Computed values

According to r2SCAN+D4, Pt3S2Cl2 in Immm has a magnetic moment of 0.00 μB per formula unit.
At the r²SCAN level, Li6Zr2O7 in C2/c shows a total magnetic moment per formula unit of 0.00 Bohr magnetons.
According to v2-sregTM, VFe2Ni3 in P4/mmm (remark: another spin order may be lower) has a total magnetic moment per formula unit of 6.50 Bohr magnetons.
According to r²SCAN, Th3CoBe2Al3 in P-62m has a magnetic moment per formula unit of 0.00 μB.
At the r2SCAN+rVV10 level, CdSnBiSb in R3m shows a total spin moment per formula unit of 0.00 μB.
According to r2SCAN+rVV10, Ba3Th2Ge3 in P6_3/mcm (remark: the magnetic order is undecided) has a net magnetic moment of 1.30 μB/formula unit.
At the r2SCAN+rVV10 level, VSnAs2 in Cm shows a magnetic moment per formula unit of 0.00 μB.
At the r²SCAN level, Mn4PbSb3 in P-6m2 shows a net magnetic moment of 14.7 μB per formula unit.
At the PBE+D3(BJ) level, W3VS4Se4 in P-6m2 (remark: another spin order may be lower) shows a total magnetic moment per formula unit of 0.67 Bohr magnetons.
According to GGA-PBE, Fe2MoO6 in P4_2/mmc has a magnetic moment of 0.00 μB per formula unit.
According to optB86b-vdW+U, CrO3 in Pm-3m (remark: not the ground state) has a magnetic moment of 0.67 μB per formula unit.
According to r2SCANh, hafnyl fluoride in Pnma has a total spin moment of 0.00 μB per formula unit.
According to GGA-PBE, RbFeCl3 in Imm2 has a total magnetic moment of 0.00 μB/formula unit.
At the r²SCAN level, Y9Ni2As5Se4 in R-3m shows a net moment of 0.00 μB/formula unit.
At the r2SCAN+rVV10 level, As4O4Cl4 in I-4 shows a magnetic moment per formula unit of 0.00 μB.
At the GGA-PBE level, K2TeBr6 in P21/c shows a net moment per formula unit of 0.00 μB.
According to GGA-PBE, Hf3Fe4Ge4 in Immm (remark: other calculations of this phase find no net moment) has a magnetic moment of 5.54 μB/formula unit.
According to GGA-PBEsol, IrCo4Pt2 in R3m (remark: another spin order may be lower) has a net magnetic moment of 7.21 μB/formula unit.
According to r2SCAN+rVV10, LiGdHg10Se4S8 in P1 (remark: the magnetic order is undecided) has a total spin moment per formula unit of 7.00 μB.
At the r²SCAN level, Mn2NH in P4/mmm shows a total magnetic moment per formula unit of 0.2 Bohr magnetons.
At the r2SCAN+rVV10 level, ScFe4Au in F-43m (remark: another spin order may be lower) shows a magnetic moment of 9.57 μB per formula unit.
According to HSE, 3R-copper(I) aluminate has a total spin moment of 0.00 μB/formula unit.
At the r2SCAN+rVV10 level, Ag6Mg3P4S16 in Pc shows a magnetic moment of 0.00 μB/formula unit.
At the r²SCAN level, CuNbMoO6 in Cm shows a total magnetic moment of 0.00 μB per formula unit.